Computed values

According to MACE-MPA-0 (machine-learned potential), Mg2MnPN4 [No. 42] has an average volume per atom of 11.4 Å³ per atom.